{"formula": "CoFe7", "sg": "Cmmm", "xc": "GGA-PBEsol", "unit cell volume [Å³]": 175.1, "number of atoms in the cell": 16, "volume per atom [Å³]": 10.94}
{"formula": "Y2C3N6", "sg": "C2/m", "xc": "LC-ωPBE", "unit cell volume [Å³]": 278.2, "number of atoms in the cell": 22, "volume per atom [Å³]": 12.65}
{"formula": "AlH3SiCO3", "sg": "R-3", "xc": "r2SCAN+D4", "conventional cell volume (hexagonal axes) [Å³]": 566.5, "number of formula units Z": 6, "volume per atom [Å³]": 10.49}
{"formula": "InSn2SbTe5", "sg": "P2_1", "xc": "rVV10", "unit-cell volume [Å³]": 621.3, "number of atoms in the cell": 18, "volume per atom [Å³]": 34.52}